First-principles data

Formula, Symmetry, Functional, Result
CrPO4·H2O, C2/c, r2SCAN+U, electron density of states mass 7.7 m_e; effective density of conduction states at 300 K 5.4e+20 per cm³; distance to the next conduction band of its spin 0.57 eV; distance to the conduction bottom of the other spin 1.04 eV; hole mass 3.1 m_e; hole density of states mass 5.7 m_e
SrNbO2N, Ima2, DFT-r2SCAN, electron density of states mass 0.61 m_e; effective density of conduction states at 300 K 1.2e+19 per cm³; distance to the next conduction band 0.41 eV; hole mass 1.4 m_e; hole density of states mass 4.7 m_e; effective density of valence states at 300 K 2.6e+20 per cm³